Calculated properties

## triclinic AgBrF$_3$ [P1]
r²SCAN+rVV10 results
volume: 17.6 A^3/atom